Calculated properties

Q: What does DFT-r2SCAN give for La2SbAsTe (P4/nmm)?
A: The magnetic moment is 0.00 μ_B/atom.